Simulation summary

| Crystal | Space group | Case | Theory | Remark | RPBE activation energy for N₂* dissociation [eV] | DFT-RPBE N₂ dissociation barrier starting from the gas-phase molecule [eV] | Dissociative chemisorption energy of N₂ with fragments on neighbouring sites at the RPBE level [eV] | RPBE energy of the N₂ dissociation transition state relative to the gas-phase molecule and clean surface [eV] |
|---|---|---|---|---|---|---|---|---|
| RuIr₃ | I4/mmm | (112) slab | RPBE | on (112), next to Ir and Ru | 2.60 | 2.30 | 0.38 | 2.298 |